Task: estimate the PET-MAD-S 1.6 (machine-learned potential) result for CsBrCl [C2/m, #12].
Answer: unit cell volume (12 atoms) 500.2 Å³

Q: What does rigid-ion Morse (force field) give for BaSrZrTiO6 [Pmm2] (remark: doubtful)?
A: The unit cell volume (10 atoms) is 134.9 Å³ and the volume per atom is 13.49 Å³.

Q: What does r²SCAN give for In4LaCa5 [P4/mmm, #123]?
A: The unit cell volume (10 atoms) is 308.7 Å³ and the volume per atom is 30.87 Å³.

Task: estimate the MS2 result for Hf2NSe [Pmm2, #25].
Answer: unit cell volume (4 atoms) 61.64 Å³ and volume per atom 15.41 Å³

Task: estimate the rVV10 result for Al2Co [P-3m1, #164].
Answer: unit cell volume (Z = 1) 41.00 Å³

Task: estimate the r2SCAN+rVV10 result for CdCsSb [I41md, #109].
Answer: unit cell volume (Z = 4) 451.4 Å³

Q: What does PET-OMat-S (machine-learned potential) give for TaGa3 [I4/mmm]?
A: The unit cell volume (8 atoms) is 128.2 Å³.

Q: What does PET-OMat-S (machine-learned potential) give for HgZn2Cd9S12 [Cm, #8]?
A: The unit cell volume is 1207 Å³, the number of atoms in the cell is 48 and the volume per atom is 25.16 Å³.

Q: What does GGA-PBE give for YSc3In4O12 [R3]?
A: The unit cell volume (hexagonal axes, 60 atoms) is 774.6 Å³.

Task: estimate the GGA-PBEsol result for CaMnWO6 [P312].
Answer: unit cell volume (9 atoms) 109.8 Å³

Task: estimate the r²SCAN result for VSe [Pnma, #62].
Answer: unit cell volume 127.4 Å³ and number of atoms in the cell 8

Q: What does r²SCAN give for TiTaCo3Cu [R3m]?
A: The unit cell volume (hexagonal axes, 18 atoms) is 222.5 Å³.

Task: estimate the r2SCAN+D3(BJ) result for α-Nb3Br8.
Answer: unit cell volume (22 atoms) 567.1 Å³

Task: estimate the GGA-PBEsol result for RhPtNi2Ge2 [P4mm].
Answer: unit cell volume 78.50 Å³, number of atoms in the cell 6 and volume per atom 13.08 Å³

Task: estimate the r²SCAN result for Pd4SrP6 [C2/c, #15].
Answer: unit cell volume 765.6 Å³ and number of formula units Z 4

Task: estimate the HSE06 result for MgZn5CdO7 [Cm].
Answer: unit cell volume (Z = 2) 348.5 Å³

Task: estimate the r²SCAN result for La2Co2O5 [Pbam].
Answer: unit cell volume 219.3 Å³, number of atoms in the cell 18 and volume per atom 12.18 Å³

Task: estimate the HSE06 result for PtPdBr6 [R-3, #148].
Answer: unit cell volume (hexagonal axes, Z = 3) 621.3 Å³

Task: estimate the r²SCAN result for Al8Ca5Sr4 [P-6m2, #187].
Answer: unit cell volume (Z = 1) 491.6 Å³

Q: What does r2SCAN+rVV10 give for AlCd2LiTe4 [I-42m, #121]?
A: The unit cell volume (16 atoms) is 512.8 Å³.

Q: What does PET-OMat-S+D3(BJ) (machine-learned potential) give for Sr6SbAs2Br3 [C2/m]?
A: The unit cell volume is 802.9 Å³ and the number of formula units Z is 2.

Task: estimate the SCAN result for rock-salt SnTe [Fm-3m, #225].
Answer: unit cell volume (Z = 4) 255.3 Å³

Task: estimate the GGA-PBEsol result for Mg5S4Te [I-4m2].
Answer: unit cell volume (20 atoms) 488.1 Å³ and volume per atom 24.40 Å³

Q: What does PET-OMat-S (machine-learned potential) give for PbPdS [Pca21, #29]?
A: The unit cell volume (12 atoms) is 255.3 Å³ and the volume per atom is 21.28 Å³.